Calculated properties

Ba$_2$CaAl (P4/mmm, No. 123); OFR2; formation energy per atom: -0.08 eV per atom
Ba$_4$O$_3$ (P$\bar{4}$3m, No. 215); r2SCAN+rVV10; mean Ba Bader volume: 36.9 Å^3; mean O Bader volume: 21.4 Å^3